Computed values

We ran r2SCAN on Rb2CuCr4O14·2H2O (P-1) and found that its vibrational contribution to the entropy at 50 K is 89 J/(mol K), its vibrational contribution to the entropy at 100 K is 219 J/(mol K), its vibrational contribution to the entropy at 200 K is 429 J/(mol K), its vibrational contribution to the entropy at 298 K is 594 J/(mol K), its vibrational contribution to the entropy at 600 K is 950 J/(mol K) and its vibrational contribution to the entropy at 1000 K is 1253 J/(mol K).
We ran r2SCAN on B2 Co5 Mg2 Mo1 (P4/mbm) and found that its convex hull distance ΔE_hull is 125 meV atom⁻¹, its E_coh per atom is 4.56 eV per atom, its density of states at the Fermi energy is 0.35 per eV per atom, its bare electronic specific heat coefficient γ is 8.4 mJ/(mol K²) and its density is 6.97 g/cm^3.